Calculated properties

| Crystal | Symmetry | Method | Remark | Net magnetic moment [μB/formula unit] |
|---|---|---|---|---|
| PbBiAl2O5F | P4_2/m | r²SCAN | - | 0.00 |
| Y4IrGa12 | Im-3m | r²SCAN | - | 0.00 |
| Fe2Pt3 | Fdd2 | BLYP | - | 7.07 |
| Sr2FeB2O6 | P2_1/c | PBE+U | another spin order may be lower | 4.00 |